Compound	Space group	Method	Result
C16H16ClNO2S	P-1	r2SCAN + SOC	SOC-induced valence-band spin splitting 0.00 meV; spin-splitting parameter α of the valence band 0.00 eV Å; spin-orbit-induced spin splitting in the conduction band 0.00 meV; spin-splitting coefficient α for conduction electrons 0.00 eV Å
magnesium zinc oxide (Mg3ZnO4)	Cm	DFT-r2SCAN	⟨ħω_LO⟩ 82 meV